According to r2SCAN meta-GGA, tetragonal MnIrAl(113) (No. 123) has a surface energy γ of 1.81 J/m2.
At the MACE-MPA-0 (machine-learned potential) level, AlTiTa (P4/nmm) shows a bulk modulus of 130 GPa.
At the r2SCAN meta-GGA level, tetragonal Ba₂Au₃InGe₄ (No. 115) shows a volume-normalized absorption cross section of a small nanosphere in water (400–700 nm) of 16 μm²/μm³ and a volume-normalized absorption cross section of a small nanosphere in water (700–1350 nm) of 7.2 μm²/μm³.
According to r2SCAN meta-GGA, Ag5ZnGa4 (C2/m) has a spectral width of the indefinite-permittivity range of 0.00 eV and a mean interband ε″ (800–2500 nm) of 51.
According to r²SCAN+rVV10, Bi₂O₂Se(101) (I4/mmm)/SnS(100) (Pnma) has a work of separation (WoS) of 0.478 J/m2 and a shortest nearest-neighbor distance across the interface of 2.21 angstrom.
According to r²SCAN+SOC, monoclinic (NH₄)₂SrFe(CN)₆·2H₂O (No. 15) has an energy separation of the spin-split valence bands of 0.00 meV, a linear-in-k valence-band spin-splitting parameter of 0.00 eV Å, a conduction-band spin splitting of 0.00 meV and a k-linear conduction-band spin-splitting coefficient of 0.00 eV Å.
According to r2SCAN meta-GGA, hexagonal ScZnSn (No. 194) has an ε_2^inter(3 eV) of 17 and an ε_2^inter(5 eV) of 9.1.
At the r2SCAN meta-GGA level, orthorhombic La₃Pt₂Al₉ (No. 71) shows a La 5d partial density of states at the Fermi level per eV per La atom of 0.77, a La 4f partial density of states at the Fermi level per eV per La atom of 0.058, a Pt 5d partial density of states at the Fermi level per eV per Pt atom of 0.17 and an Al 3p partial density of states at the Fermi level per eV per Al atom of 0.23.
At the r2SCAN meta-GGA level, orthorhombic Sr₃In₅ (No. 63) shows a ħω_p of 2.6 eV, an rms Fermi velocity √⟨v_F²⟩ of 0.52 ×10⁶ m/s, an ω_log of 10 meV, a λ-weighted rms phonon frequency √⟨ω²⟩ of 12 meV, an electron-phonon coupling constant λ times mean square phonon energy of 31 meV² and a phonon energy at which the cumulative electron-phonon coupling λ(ω) reaches half its total of 11 meV.
According to r²SCAN+U+rVV10, NH4MnCl3 (P21/c) has a distance to the convex hull of 0.0 meV atom⁻¹ and a mass per unit volume of 2.25 g/cm³. In the lab, NH4MnCl3 (cubic perovskite, Pm-3m) shows a density of 2.335 g/cm³ (298 K, X-ray density).
According to r²SCAN+rVV10, SiO₂(100) (P4₁2₁2)/PtAs₂(110) (Pa3̄) has a shortest nearest-neighbor distance across the interface of 1.78 angstrom.
At the WC level, monoclinic Ga₃Al₃P₂Sb₄ (No. 8) (remark: doubtful: it includes the strain energy of another functional's geometry) shows a ΔH_f of -0.20 eV per atom.